First-principles data

Task: estimate the r2SCAN meta-GGA result for Ni5Ir3 in P4/mmm.
Answer: total magnetic moment per atom 0.5 μ_B/atom

Q: What does r2SCAN+U give for Sr2NiO4 in Fd-3m?
A: The total magnetic moment per atom is 0.6 μ_B/atom.

Q: What does r2SCAN+rVV10 give for ruthenium(IV) bromide (RuBr4) in P2/m?
A: The total magnetic moment per atom is 0.0 μ_B/atom.

Task: estimate the r2SCAN+U result for CaYFeO4 in Cmc21.
Answer: total magnetic moment per atom 0.0 μ_B/atom

Q: What does r2SCAN meta-GGA give for CaRhAl4Si2 in P4/mmm?
A: The total magnetic moment per atom is 0.0 μ_B/atom.

Task: estimate the r2SCAN meta-GGA result for LaYIn3 in Cmcm.
Answer: total magnetic moment per atom 0.1 μ_B/atom

Task: estimate the HSE06 hybrid DFT result for ordered Co4Si0.5Ge0.5 in P4/m.
Answer: total magnetic moment per atom 1.4 μ_B/atom

Q: What does r2SCANh give for ThVO4 in I41/amd?
A: The total magnetic moment per atom is 0.0 μ_B/atom.

Q: What does r2SCAN+rVV10 give for Li4AgI5 in Pna21?
A: The total magnetic moment per atom is 0.0 μ_B/atom.

Task: estimate the HISS result for MnSnSe4 in P2/m (spins 90° spiral).
Answer: total magnetic moment per atom 0.0 μ_B/atom

Q: What does r2SCAN meta-GGA give for Y2FeRhGa4 in Amm2?
A: The total magnetic moment per atom is 0.0 μ_B/atom.

Task: estimate the r2SCAN+U result for Ba2FeInO6 in P4/mmm.
Answer: total magnetic moment per atom 0.4 μ_B/atom

Q: What does r2SCAN+rVV10 give for Cs2TcI2Br4 in I4/mmm?
A: The total magnetic moment per atom is 0.0 μ_B/atom.

Task: estimate the r2SCAN meta-GGA result for Yb2O2(CO3) in Cmcm.
Answer: total magnetic moment per atom 0.0 μ_B/atom

Task: estimate the TASK result for Fe2In3 in P-3m1.
Answer: total magnetic moment per atom 1.0 μ_B/atom

Task: estimate the BEEF-vdW result for LiSmPd2P2 in P-3m1 (-1.2% uniaxial strain along [1-100]).
Answer: total magnetic moment per atom 0.9 μ_B/atom

Task: estimate the r2SCAN meta-GGA result for L10 FeAu.
Answer: total magnetic moment per atom 1.6 μ_B/atom

Task: estimate the r2SCAN meta-GGA result for Pd3CuGa in Cmmm.
Answer: total magnetic moment per atom 0.0 μ_B/atom

Q: What does r2SCAN meta-GGA give for NpCu2Ge2 in I4/mmm?
A: The total magnetic moment per atom is 0.8 μ_B/atom.

Q: What does GGA-PBEsol give for CoNi3Cu3 in Cm?
A: The total magnetic moment per atom is 0.5 μ_B/atom.

Task: estimate the HISS result for Fe6PtPdNi2 in P4mm (-4.5% biaxial strain in the (001) plane, other dimensions held).
Answer: total magnetic moment per atom 2.0 μ_B/atom

Q: What does HSE06 hybrid DFT give for MnCoNi14 in Amm2 (-1.2% uniaxial strain along [010])?
A: The total magnetic moment per atom is 1.1 μ_B/atom.

Q: What does r2SCAN+U give for CsTlUCl6 in P-31c?
A: The total magnetic moment per atom is 0.2 μ_B/atom.

Task: estimate the TM result for Fe4IrPdSi2 in P-4m2.
Answer: total magnetic moment per atom 1.3 μ_B/atom